Simulation summary

amorphous Si60Mg40 oxynitride with 51% N by r2SCAN+rVV10 (remark: a learned potential made the glass) => Cahill-Pohl minimum thermal conductivity at room temperature 1.4 W m⁻¹ K⁻¹, high-temperature minimum thermal conductivity (Cahill model) 1.9 W m⁻¹ K⁻¹, longitudinal acoustic velocity 8.13 km/s, transverse sound velocity v_t 4.64 km/s
monoclinic Na2MgSiO4 in Pc by DFT-r2SCAN => C44 51.1 GPa, C55 53.0 GPa, C66 28.5 GPa, C15 -0.1 GPa, C25 -1.9 GPa, C35 0.9 GPa
orthorhombic SrMnO3 in C2221, 600 K by r2SCAN+U => frequency at which the normalised accumulated lattice thermal conductivity reaches 50% 129 cm⁻¹, frequency at which the normalised accumulated lattice thermal conductivity reaches 90% 488 cm⁻¹
rhombohedral Ta2Co3Cu in R-3m, applied [0001]–[1-100] shear of +4.5% by DFT-HSE06 => frequency of the lowest Γ-point optical mode (negative values denote imaginary frequencies) -53.83 cm⁻¹
tetragonal La2RhZnC in P4/mmm by vdW-DF2 => frequency of the lowest Γ-point optical mode (negative values denote imaginary frequencies) 15.97 cm⁻¹
tetragonal SrCa2PN in P4/mmm by r2SCAN shifted to the HSE06 gap => computed onset energy in excess of the band gap E_g 0.10 eV, photon energy at which the direct absorption coefficient reaches 10 μm⁻¹ 2.59 eV, α_dir(589 nm) 3.3 per μm, maximum theoretical PV efficiency for a 0.5-micrometer-thick absorber (direct absorption only) 27.9 %
tetragonal AgBiF4 in P4/mmm by DFT-r2SCAN => phonon contribution to the Helmholtz free energy (T = 50 K) 33 meV/atom, phonon contribution to the Helmholtz free energy (T = 100 K) 29 meV/atom, phonon contribution to the Helmholtz free energy (T = 200 K) 9 meV/atom, phonon contribution to the Helmholtz free energy (T = 298 K) -21 meV/atom, phonon contribution to the Helmholtz free energy (T = 600 K) -155 meV/atom, phonon contribution to the Helmholtz free energy (T = 1000 K) -392 meV/atom
rhombohedral Sr3EuRhO6 in R-3c by DFT-r2SCAN => net magnetization 0.00 μ_B/atom
rhombohedral TbH2Br in R-3m, hole transport by r2SCAN + spin-orbit coupling => thermopower at 600 K for a doping level of 1e+18 cm⁻³ 483 μV K⁻¹, thermopower at 600 K for a doping level of 1e+19 cm⁻³ 286 μV K⁻¹, thermopower at 600 K for a doping level of 1e+20 cm⁻³ 97 μV K⁻¹
polar orthorhombic HfO2 in Pca21, Zr replacing Hf complexed with F replacing O (Zr_{Hf}–F_{O}) by DFT-HSE06 (remark: some electrons of F_O–Zr_Hf(-3) may be the host's own) => E(0/−3) - E_VBM 5.37 eV, E_CBM - E(0/−3) 0.71 eV
rhombohedral SrMoF6 in R-3 by GW (G₀W₀@r2SCAN) => computed band gap 4.16 eV
orthorhombic CaB2O4(001) with a cubic GaSb(110) overlayer by r2SCAN+rVV10 => work of separation 0.33 J/m2, shortest nearest-neighbour distance across the interface 1.99 Å, interfacial dipole energy 1.33 eV